Computed values

| formula | space group | functional | remark | result |
|---|---|---|---|---|
| Zn19AgGe20N40 | P1, No. 1 | DFT (r2SCAN) | - | unit cell volume 914.4 Å³; number of atoms in the cell 80 |
| magnesium zinc indium oxide (MgZnIn4O8) | F-43m, No. 216 | DFT (PBEsol) | - | unit cell volume 713.7 Å³; number of formula units Z 4; volume per atom 12.74 Å³ |
| Cs8Sb2O9 | P-1, No. 2 | DFT (r2SCAN) | - | unit cell volume 511.1 Å³; number of formula units Z 1; volume per atom 26.90 Å³ |
| Cd6S4TeSe | Cm, No. 8 | r2SCAN+SOC | - | unit cell volume (Z = 2) 657.1 Å³; volume per atom 27.38 Å³ |
| stannite-type SnHgCu2Se4 | - | DFT-LDA | - | unit cell volume (16 atoms) 377.6 Å³ |
| Ni10Au2In3Co | Pmmm | PET-OMat-S (machine-learned potential) | - | unit cell volume 214.9 Å³; number of atoms in the cell 16 |
| ZnCd5S4Te2 | Pmm2, No. 25 | PET-OMat-S (machine-learned potential) | - | unit cell volume (Z = 1) 338.2 Å³ |
| InBC | P-6m2, No. 187 | DFT (PBE) | - | unit cell volume (Z = 1) 37.45 Å³; volume per atom 12.48 Å³ |
| barium strontium manganese selenide (BaSr2MnSe4) | Cmcm, No. 63 | r2SCAN+rVV10 | - | unit cell volume 958.7 Å³; number of atoms in the cell 32; volume per atom 29.96 Å³ |
| strontium platinum antimonide (SrPtSb2) | Cmcm, No. 63 | r2SCAN+rVV10 | - | unit cell volume (Z = 4) 425.0 Å³; volume per atom 26.56 Å³ |
| SrRu2O6 | P-31m | DFT (PBEsol) | - | unit cell volume (9 atoms) 121.2 Å³ |
| intermetallic Ti2AgPtGa2 | P-6m2, No. 187 | DFT (PBEsol) | - | unit cell volume 92.16 Å³; number of formula units Z 1 |
| BaMgCoN2 | C2/m | DFT (r2SCAN) | - | unit cell volume 348.8 Å³; number of formula units Z 4 |
| tungsten chromium sulfide (WCrS4) | P-6m2, No. 187 | rVV10 | - | unit cell volume (6 atoms) 106.2 Å³ |
| ruthenium tetraphosphide | C2221, No. 20 | HSE12s+SOC | - | unit cell volume (20 atoms) 304.3 Å³; volume per atom 15.21 Å³ |
| CdAg | Pm-3m | optB88-vdW | - | unit cell volume 38.24 Å³; number of atoms in the cell 2 |
| LiZnCdGaSe4 | I-4 | DFT (PBEsol) | - | unit cell volume (Z = 2) 385.3 Å³; volume per atom 24.08 Å³ |
| C28H14I2N4S12 | P-1 | r2SCAN+rVV10 | - | unit cell volume (Z = 1) 821.4 Å³ |
| Al4Te2SeS | P3m1, No. 156 | DFT-LDA | - | unit cell volume 209.2 Å³; number of formula units Z 1; volume per atom 26.15 Å³ |
| intermetallic Fe2Pd3Ag3 | P4mm, No. 99 | EAM (force field) | - | unit cell volume (Z = 1) 119.6 Å³ |
| TiMnCu2S2Se2 | Fmm2, No. 42 | r2SCAN+rVV10 | not the ground state | unit cell volume (Z = 4) 656.4 Å³; volume per atom 20.51 Å³ |
| intermetallic Ta6TiRu | I4/mmm, No. 139 | DFT (r2SCAN) | - | unit cell volume 275.2 Å³; number of atoms in the cell 16 |
| potassium yttrium zirconium oxide (KYZr2O6) | P4/mmm, No. 123 | DFT (PBEsol) | - | unit cell volume 135.8 Å³; number of atoms in the cell 10; volume per atom 13.58 Å³ |
| cesium hafnium telluride (Cs2HfTe3) | C2/c, No. 15 | r2SCAN+rVV10 | - | unit cell volume 1051 Å³; number of atoms in the cell 24 |